| crystal | space group | case | theory | result |
|---|---|---|---|---|
| CuSbF$_7$ | #74 | - | r2SCAN | theoretical density 3.75 g/cc; energy relative to the most stable decomposition products -13 meV/atom; E$_{coh}$ per atom 3.66 eV per atom |
| NbS$_2$ | - | two-dimensional structure, two layers, turned 180°, S over Nb | PBE | density of states within about 0.2 eV of the Fermi energy 0.845 states/eV per atom |
| SnP | I4mm | - | r2SCAN | smallest principal value of the phonon-limited resistivity tensor at 300 K 6.07 uOhm cm |
| TaSn$_2$S$_5$Se | #8 | two-dimensional structure, 2 layers | PBE+D3(BJ) | cleaving energy 0.36 J/m2 |
| BN | #187 | two-dimensional structure, 1 layer | vdW-DF-cx | cleaving energy 0.38 J/m2 |
| MnFeGe | #129 | - | r2SCAN+rVV10 | average volume per atom 13.3 Å^3/atom |
| Sr$_2$LaNbO$_6$ | #146 | - | r2SCAN | formation energy -3.28 eV per atom |
| rock-salt CaO | #225 | - | PBEsol | max. Γ phonon freq. (computed cell) 385.8 1/cm |
| Ra$_2$CdBi$_2$ | #72 | - | r2SCAN with spin-orbit coupling | r2SCAN spin splitting at the valence band maximum 0.000 meV; r2SCAN Rashba coefficient α$_R$ at the valence band maximum 0.00 eV Å; spin splitting at the bottom of the conduction band with the r2SCAN meta-GGA 0.000 meV; α$_R$ (CBM, r2SCAN) 0.00 eV Å; valley splitting energy at the top of the valence band with the r2SCAN meta-GGA 0.000 meV |
| cubic perovskite NaSbO$_3$ | - | - | r2SCAN | formation energy -1.67 eV per atom |
| TiS2 | Fd-3m | on the lattice of SnS2 | SevenNet-0 (machine-learned potential) | lowest Γ-point phonon frequency excluding acoustic modes (imaginary reported as negative) -119.3 1/cm |
| KSn3SbTe5 | R3m | - | r2SCAN | average volume per atom 34.1 Å^3/atom |
| antiperovskite La$_3$InN | #221 | - | PBEsol | density of states within about 0.2 eV of the Fermi energy 0.491 states/eV per atom |
| NaAu$_2$P | #141 | - | r2SCAN+rVV10 | average volume per atom 21.0 Å^3/atom |
| TiSiC$_2$ | #156 | - | PBEsol | formation energy -0.11 eV per atom |
| alpha-Zr$_2$N$_2$S | - | at 4 GPa | PBEsol | lowest Γ-point phonon frequency excluding acoustic modes (imaginary reported as negative) 165.1 1/cm; direction-averaged lattice contribution to the thermal conductivity at 300 K 18.70 W/(m·K); 300 K lattice thermal conductivity (LTC) transverse to the c axis 22.15 W/(m·K); c-axis lattice thermal conductivity at 300 K 11.81 W/(m·K); isotopically pure lattice thermal conductivity κ$_{pure}$ at 300 K, averaged over x, y and z 19.78 W/(m·K) |